RPA@r2SCAN predicts that AgAlS2 (silver aluminum sulfide) [R3m, #160] has an energy per atom referenced to the R-3m structure of 29.93 meV per atom.